{"formula": "GaIn2P2Sb", "sg": "P3m1", "xc": "SevenNet-l3i5 (machine-learned potential)", "unit cell volume (Z = 1) [Å³]": 165.8}